| Crystal | Space group | System | Functional | Remark | Result |
|---|---|---|---|---|---|
| AuFe3N | Pm-3m, no. 221 | - | r²SCAN | - | total magnetic moment per atom 1.63 μB per atom |
| Ni3Li2SbO8 | R-3, no. 148 | - | r2SCAN+U | - | NV (300 K) 5.1e+19 per cm³; splitting between the top valence band and the next same-spin band 0.01 eV; splitting between the highest spin-up and highest spin-down valence states 1.12 eV |
| CdAl2I8 | C2/m | - | r2SCAN+rVV10 | - | effective mass of electrons at an angle of 13° to the normal of the (100) plane 0.53 m0; me*[010] 0.91 m0; electron mass 13° off the c-axis 3.3 m0 |
| a-Hf0.3333O0.6667 | - | Ba dopant on a Hf site | HSE06 | this method missed its lab check; a learned potential made the glass | σ of the vertical level E − EV over sites, q = -1 → -2 0.45 eV; σ of the vertical level E − EV over sites, q = -2 → -1 0.14 eV |
| Zn7CuCa2 | P-4m2, no. 115 | - | r²SCAN | - | interband imaginary permittivity ε″ at 3 eV 4.1; interband imaginary permittivity ε″ at 5 eV 4.7 |
| NiPS | Pbcn | - | r2SCAN+rVV10 | - | Bader partial charge averaged over Ni sites 0.38 e; Bader partial charge averaged over P sites 0.25 e; Bader partial charge averaged over S sites -0.63 e |
| SnCa4As7 | Cm, no. 8 | - | r²SCAN | - | cell volume per atom 23.6 Å³ per atom |
| AlCoFe | I4mm, no. 107 | - | r²SCAN | doubtful | minimum optical phonon frequency ω_min at the Γ point (imaginary modes negative) 251.5 cm⁻¹ |
| SnGaMn4 | Cmmm, no. 65 | - | SevenNet-l3i5 (machine-learned potential) | doubtful: it relaxed to a cell whose proportions differ from the given one's by over 8% | cell volume per atom 13.8 Å³ per atom |
| PuH2CP2O6 | C2/m, no. 12 | - | r²SCAN | - | √⟨u_a²⟩ of C at 298 K 0.108 Å; r.m.s. amplitude of vibration of carbon parallel to the b axis at 298 K 0.076 Å; u_rms of C along c at 298 K 0.088 Å; √⟨u_a²⟩ of P at 298 K 0.086 Å; r.m.s. amplitude of vibration of phosphorus parallel to the b axis at 298 K 0.071 Å; u_rms of P along c at 298 K 0.076 Å |
| LaRh2B2 | I4/mmm | - | r²SCAN | metallic, and in good metals electrons carry most of the heat | K/μ 1.69; longitudinal wave velocity 5.48 km s⁻¹; transverse elastic wave velocity vt 3.15 km s⁻¹; average speed of sound 3.50 km s⁻¹; Debye temperature θD 420 K; κ_min 1.1 W/mK |
| Zn6Au6Sc | Immm, no. 71 | - | r²SCAN | - | scandium electric field gradient (Vzz) 0.93 ×10²¹ V/m²; Sc quadrupolar asymmetry parameter ηQ 0.85; modulus of the scandium nuclear quadrupole coupling e²Qq/h 4.94 MHz; frequency of the uppermost Sc NQR line 0.976 MHz |
| RhYLa2O6 | P21/c, no. 14 | Rh-site vacancy | r2SCAN with HSE06 band edges | further charges may be stable | emission bandwidth at room temperature for electron capture by a center of charge -2 0.55 eV |
| BeMgS2 | I-42d, no. 122 | H at an interstitial site | HSE06 | - | (+1/-1) thermodynamic transition level above the valence band edge 2.36 eV; (+1/-1) thermodynamic transition level below the conduction band edge 1.82 eV |
| SrTl2KBr5 | Cmc21, no. 36 | - | r2SCAN+rVV10 | - | energy above the hull (EAH) 75 meV atom⁻¹; cohesive energy 3.27 eV/atom; crystal density 4.69 g/cc; heat of formation with spin-orbit effects included -1.565 eV/atom |
| Pt5RhW2 | Amm2, no. 38 | - | r²SCAN | - | abs. cross section per particle volume (small sphere in water, 400–700 nm) 7.0 μm²/μm³; abs. cross section per particle volume (small sphere in water, 700–1350 nm) 3.0 μm²/μm³ |
| C4H14O8P2Zn | C2/c, no. 15 | - | r²SCAN | - | electronic band gap at the r2SCAN level without SOC 6.02 eV |
| LuLaSe3 | P21/m, no. 11 | - | r2SCAN with spin-orbit coupling | - | VBM spin splitting (r2SCAN) 0.000 meV; coefficient of the k-linear term in the valence-band-edge spin splitting calculated with r2SCAN 0.00 eV Å; r2SCAN Rashba fraction of the VBM spin texture 0.00 %; r²SCAN spin-splitting energy ΔE at the CBM 0.000 meV; CBM k-linear spin-splitting strength (r2SCAN+SOC) 0.00 eV Å |
| Si channel with an amorphous Hf0.3Si0.7O2 dielectric | - | - | dielectric-dependent PBE0 | a learned potential made the glass; this method failed its lab check | calculated forbidden gap width of the dielectric 8.446 eV |
| Al2NiLu | Cmcm, no. 63 | - | r²SCAN | - | rms Fermi velocity 5.47 10⁵ m/s; Drude plasma frequency for E ∥ a 5.09 eV; plasma frequency ωp along b 3.95 eV; unscreened plasma frequency along c 3.33 eV |
| La2O2Se | I4/mmm, no. 139 | - | r2SCAN+rVV10 | - | crystal density 6.34 g/cc; cohesive energy 6.80 eV/atom |
| SrBa2Br6 | P-62m, no. 189 | - | AM05 | - | average electron effective mass 0.52 m0 |
| InZn6La2 | P-3m1, no. 164 | - | r²SCAN | - | lanthanum electric field gradient (Vzz) -2.67 ×10²¹ V/m²; La quadrupolar asymmetry parameter ηQ 0.00; modulus of the lanthanum nuclear quadrupole coupling e²Qq/h 13.3 MHz; frequency of the uppermost La NQR line 2.85 MHz; zinc electric field gradient (Vzz) 2.33 ×10²¹ V/m²; Zn quadrupolar asymmetry parameter ηQ 0.71 |
| Ni9LaSi3 | C2/m, no. 12 | - | r²SCAN | - | free-carrier plasma frequency 2.55 eV; square root of the mean-square Fermi velocity 2.25 ×10⁵ m/s; product of resistivity and mean free path 19.1 ×10⁻¹⁶ Ω m²; ħω_p,min 2.25 eV; maximum plasma frequency 2.70 eV; product of bulk resistivity and mean free path (ρ0λ) along the optimal axis 16.5 ×10⁻¹⁶ Ω m² |
| CuRbCl3 | C2/c, no. 15 | - | r2SCAN+rVV10 shifted to the HSE06 gap | - | long-wavelength limit of the optical refractive index n∞ 1.83; electronic dielectric constant 3.34; n(589 nm) 1.92; long-wavelength birefringence 0.144; birefringence value (Δn) at λ = 589 nm 0.211; photon energy at which the direct absorption coefficient reaches 1 μm⁻¹ 2.72 eV |
| ordered Mg0.5Zn0.5O | R-3m, no. 166 | (10-17) surface plane, outermost layer a half-occupied layer of Zn, subsurface O, from the bulk band edges | r²SCAN | - | E_vac − E_CBM 1.96 eV |
| OsUCsO6 | Imma, no. 74 | - | r²SCAN | - | nearest-neighbour Os–O distance 1.88 Å; nearest-neighbour U–O distance 2.07 Å; nearest-neighbour Cs–O distance 3.34 Å |
| RuFeNa2O6 | P21/c, no. 14 | - | r2SCAN+U | - | Js 0.44 T; spin polarization of the density of states at the Fermi level -100 % |
| CrIn2F6 | C2/m, no. 12 | - | r2SCAN+U+rVV10 | - | mean Bader atomic volume of indium 20.7 Å3; mean Bader atomic volume of chromium 7.4 Å3; mean Bader atomic volume of fluorine 13.4 Å3 |
| 4H-SiC | P63mc, no. 186 | vacancy-O pair (V_Si–O_i) | HSE06 | v_Si–O_i can rearrange into a lower defect; v_Si can rearrange into a lower defect | Eb for EF at the VBM (energy released on pairing) 3.67 eV |
| HfSn4Se10 | P-3m1 | -1.5% biaxial strain in the (0001) plane | HSE06@PBE | - | calculated band gap 1.10 eV |
| Pt5La2Ge | Cm, no. 8 | - | r²SCAN | - | free-carrier plasma frequency 3.79 eV; square root of the mean-square Fermi velocity 5.43 ×10⁵ m/s; product of resistivity and mean free path 20.1 ×10⁻¹⁶ Ω m²; ħω_p,min 2.61 eV; maximum plasma frequency 4.71 eV; product of bulk resistivity and mean free path (ρ0λ) along the optimal axis 14.4 ×10⁻¹⁶ Ω m² |